First-principles data

compound; space group; method; melting enthalpy normalized to the cold crystal's volume [kJ/cm³]
Zr5CuSn3; P63/mcm; PET-MAD corrected by r2SCAN; 2.95